Simulation summary

EAM (force field) run on MoPd2Au2 in P-3m1 finished: cell volume (Z = 1) = 81.20 Å³, volume per atom = 16.24 Å³
GGA-PBEsol run on Ba4OP2 in Cmce finished: cell volume (Z = 4) = 856.6 Å³, volume per atom = 30.59 Å³
r²SCAN run on La2Pt4Ga3P in P-4m2 finished: cell volume = 191.5 Å³, number of formula units Z = 1
HSE run on vanadium copper selenide VCuSe2 in P63mc finished: cell volume = 137.6 Å³, number of atoms in the cell = 8